Calculated properties

Formula & Space group & Functional & Result \\
\hline
Sr2MgBi2 & Cmc2_1 & r2SCAN+rVV10 & unit cell volume 705.0 Å³; number of formula units Z 4 \\
TiTaCN & C2/m & PET-OMAD-S (machine-learned potential) & unit cell volume 163.1 Å³; number of atoms in the cell 16 \\
TaWGe & P4/nmm & PET-OMAD-S (machine-learned potential) & unit cell volume 96.76 Å³; number of formula units Z 2 \\
KNaAl2Ge2 & P4mm & PET-OMAD-S (machine-learned potential) & unit cell volume 140.8 Å³; number of atoms in the cell 6 \\
LiBS2 & I-42d & hybrid DFT (HSE06) & unit cell volume (16 atoms) 233.9 Å³ \\
Mo3RuN4 & P-3m1 & DFT (r2SCAN) & unit cell volume (8 atoms) 79.62 Å³; volume per atom 9.953 Å³ \\
Mo2Ni & I4/mcm & DFT (r2SCAN) & unit cell volume (Z = 4) 167.7 Å³; volume per atom 13.97 Å³ \\
CaMgW2Se8 & I-4 & PET-OMAD-S (machine-learned potential) & unit cell volume 616.1 Å³; number of formula units Z 2 \\